Computed values

- Ni2Sb2Te5 in R-3m: r2SCAN+rVV10 unit-cell volume (hexagonal axes) 1388 Å³, number of atoms in the cell 54
- Al2 Lu1 Y1 in P4/mmm, #123: r2SCAN unit-cell volume (4 atoms) 89.43 Å³
- GdRuO4 in C2/c: r2SCAN unit-cell volume (Z = 4) 294.7 Å³
- Cu2O(SeO3) in P-1: r2SCAN+rVV10 unit-cell volume (14 atoms) 179.9 Å³
- Ag1 Bi1 Br6 Hg1 in R3, #146: r2SCAN+rVV10 unit-cell volume (hexagonal axes) 818.6 Å³, number of formula units Z 3, volume per atom 30.32 Å³
- Cu2 Ge1 V1 in I4/mmm, #139: LDA unit-cell volume (8 atoms) 99.03 Å³
- AuCdPb8 in C222: PET-OMAD-S (machine-learned potential) unit-cell volume 584.6 Å³, number of atoms in the cell 20
- Cu1 In1 Sr2 in Amm2, #38: r2SCAN unit-cell volume 262.2 Å³, number of atoms in the cell 8
- B2 TiRh: vdW-DF-C09 unit-cell volume 29.19 Å³, number of atoms in the cell 2, volume per atom 14.59 Å³
- S1 Sc2 Se2 in R3m, #160: HSE06+D3(BJ) unit-cell volume (hexagonal axes) 330.2 Å³, number of formula units Z 3, volume per atom 22.01 Å³
- Ag1 In1 Zr1 in P$\bar{6}$2m, #189: N12 unit-cell volume (9 atoms) 181.1 Å³, volume per atom 20.12 Å³
- ReO2 in Pbcn: PBE unit-cell volume 127.3 Å³, number of atoms in the cell 12
- Mo3 Ti1 in Immm, #71: r2SCAN unit-cell volume 124.9 Å³, number of formula units Z 2
- SmCo2C2 in I4/mmm: r2SCAN unit-cell volume 114.4 Å³, number of formula units Z 2, volume per atom 11.44 Å³
- WB2 in Pmmn: r2SCAN unit-cell volume (6 atoms) 57.24 Å³
- Ca1 F1 O4 Ru1 in C2/m, #12: r2SCAN unit-cell volume 468.2 Å³, number of formula units Z 4
- As1 Be1 P1 in Pna2$_{1}$, #33: PBEsol unit-cell volume (Z = 4) 212.8 Å³, volume per atom 17.73 Å³
- Co1 Ir2 in I4/mmm, #139: SevenNet-l3i5 (machine-learned potential) unit-cell volume (6 atoms) 80.10 Å³
- Hg2 In2 Sr1 in I4/mmm, #139: r2SCAN+rVV10 unit-cell volume (Z = 2) 265.8 Å³
- CuPt in P4/nmm: PET-OMat-S (machine-learned potential) unit-cell volume (4 atoms) 54.99 Å³
- In1 Na1 S2 in C2/m, #12: LDA unit-cell volume 159.2 Å³, number of formula units Z 2
- ordered Hg$_{0.5}$Zn$_{0.5}$Te in R3m, #160: MACE-MPA-0 (machine-learned potential) unit-cell volume (hexagonal axes) 799.3 Å³, number of atoms in the cell 24
- Hf5 Ta1 in P$\bar{6}$2m, #189: PET-OMAD-S (machine-learned potential) unit-cell volume 126.1 Å³, number of atoms in the cell 6
- Ca1 O2 Zn1 in P3$_{1}$21, #152: r2SCAN unit-cell volume (Z = 3) 164.9 Å³
- Ca1 Mg1 O8 U2 in C2/m, #12: r2SCAN unit-cell volume (24 atoms) 325.4 Å³
- Na4Ni3Pd3 in Cm: PET-OMat-S (machine-learned potential) unit-cell volume 385.1 Å³, number of atoms in the cell 20
- mercury(II) iodide in R$\bar{3}$m, #166: MACE-MPA-0+D3(BJ) (machine-learned potential) unit-cell volume (hexagonal axes, 18 atoms) 637.1 Å³
- CaPbZn2O2S2 in P3m1: r2SCAN+rVV10 unit-cell volume 145.0 Å³, number of atoms in the cell 8
- Bi1 Fe1 K1 La1 O6 in F$\bar{4}$3m, #216: PBEsol unit-cell volume (40 atoms) 528.4 Å³
- Co1 Mo1 in Pm$\bar{3}$m, #221: EAM (force field) (remark: not the ground state) unit-cell volume 27.40 Å³, number of atoms in the cell 2
- Cu1 Ni2 S4 in Fd$\bar{3}$m, #227: r2SCAN unit-cell volume 869.7 Å³, number of atoms in the cell 56
- cesium tin tribromide in Imma, #74: r2SCAN+rVV10 unit-cell volume (20 atoms) 763.2 Å³